{"compound": "Li2PdO2(001)/CdCl2(0001) stack", "method": "r2SCAN+rVV10 with HSE06 band edges", "valence band step from CdCl2 to Li2PdO2 [eV]": 3.51, "conduction band step from CdCl2 to Li2PdO2 [eV]": 1.90}